Simulation summary

| compound | space group | method | remark | result |
|---|---|---|---|---|
| Hg₂LiCsBr₆ | P3₂, No. 145 | r2SCAN+rVV10 | - | cell volume 969.3 Å³; number of formula units Z 3; volume per atom 32.31 Å³ |
| ordered In₀.₅Ga₀.₅N | Cm, No. 8 | PBEsol | - | cell volume (16 atoms) 213.2 Å³ |
| cubic TiPbO₃ | Pm3̄m, No. 221 | TPSS | - | cell volume (Z = 1) 61.15 Å³ |
| Ga₃Sb₂ | P3̄m1, No. 164 | PBEsol | - | cell volume 122.2 Å³; number of formula units Z 1 |
| AlB₂ | P6/mmm, No. 191 | LDA | - | cell volume (3 atoms) 24.61 Å³ |
| In₂SrO₄ | P2₁/m, No. 11 | SevenNet-0 (machine-learned potential) | - | cell volume (Z = 2) 214.4 Å³ |
| CdNiCe | P6̄2m, No. 189 | SG4 | - | cell volume (Z = 3) 178.0 Å³ |
| GaIn₅Pt₃Rb | P3m1, No. 156 | r2SCAN+rVV10 | - | cell volume (10 atoms) 240.3 Å³ |
| ordered Ba₀.₅Ca₀.₅TiO₃ | Amm2, No. 38 | rigid-ion Morse (force field) | doubtful | cell volume 242.3 Å³; number of atoms in the cell 20 |
| MgZrSb2O8 | P2 | r2SCAN | - | cell volume (12 atoms) 139.6 Å³; volume per atom 11.63 Å³ |
| InAl4P2As3 | Imm2 | HSE06 | - | cell volume 458.1 Å³; number of formula units Z 2 |
| AlGa₃As₄ | Cm, No. 8 | GFN1-xTB (tight binding) | - | cell volume 374.7 Å³; number of formula units Z 2 |
| Ta3Nb3C2As4 | P-3m1 | PBEsol | - | cell volume 181.4 Å³; number of formula units Z 1 |
| DyMgPd | P-62m | r2SCAN | - | cell volume 192.3 Å³; number of formula units Z 3 |
| AlPd₈Ge₂ | C2/m, No. 12 | r2SCAN | - | cell volume 329.3 Å³; number of formula units Z 2 |
| Mn9S8 | Fm-3m | r2SCAN | - | cell volume (Z = 4) 1316 Å³ |
| ordered Ta₀.₅Nb₀.₅B₂ | Cmcm, No. 63 | r2SCAN | - | cell volume 220.1 Å³; number of atoms in the cell 24 |
| NaLi2Ag3C6 | R32 | r2SCAN+D3(BJ)-ATM+SOC | - | cell volume (hexagonal axes) 630.7 Å³; number of formula units Z 3 |
| CdNi₃B₂ | P6₂22, No. 180 | r2SCAN | - | cell volume (18 atoms) 182.7 Å³ |
| AcCoSn2 | Cmcm | r2SCAN | - | cell volume (16 atoms) 406.4 Å³ |
| Ga₄Co₄Tm₃ | Immm, No. 71 | PBE | - | cell volume (22 atoms) 364.8 Å³ |
| Ru₄TiSi₃ | I4₁/amd, No. 141 | r2SCAN | - | cell volume 407.7 Å³; number of formula units Z 4 |
| V₂BaAs₂O₁₁ | R3̄m, No. 166 | r2SCAN | - | cell volume (hexagonal axes) 678.9 Å³; number of atoms in the cell 48 |
| Nd5Bi3 | P63/mcm | r2SCAN+rVV10 | - | cell volume (Z = 2) 505.4 Å³ |
| gamma-Si₃N₄ | Fd3̄m, No. 227 | GFN1-xTB (tight binding) | - | cell volume 504.9 Å³; number of formula units Z 8 |
| CePd2Al3In5 | Cm | PBEsol | - | cell volume 452.9 Å³; number of atoms in the cell 22 |
| Mn₂B | I4/mcm, No. 140 | PET-OMAD-S (machine-learned potential) | - | cell volume (Z = 4) 101.9 Å³; volume per atom 8.495 Å³ |
| La4Cs4Se3STe4 | R3m | HSE06 | - | cell volume (hexagonal axes, 48 atoms) 1887 Å³ |
| CaC4O4 | I41/amd | MACE-MPA-0 (machine-learned potential) | - | cell volume (Z = 4) 502.3 Å³ |
| TaPt4 | I4/m | r2SCAN-L | - | cell volume (10 atoms) 159.2 Å³ |
| Nb₂MgO₂F₈ | C2/m, No. 12 | rVV10 | - | cell volume 414.4 Å³; number of formula units Z 2; volume per atom 15.94 Å³ |
| ScCuP₂Se₆ | P31c, No. 159 | PBE | - | cell volume 560.6 Å³; number of formula units Z 2; volume per atom 28.03 Å³ |